PBEsol+D3(BJ) run on Ba2Zn2AsSbF2 [No. 99] (remark: doubtful: it includes the strain energy of another functional's geometry) finished: enthalpy of formation = -1.8 eV/atom
DFT-r2SCAN run on calcium titanium nitride Ca4TiN4 [No. 2] finished: B_0 = 97 GPa